| Crystal | Space group | Theory | K [GPa] |
|---|---|---|---|
| InAuS | P2$_1$/c, monoclinic | r2SCAN | 37.3 |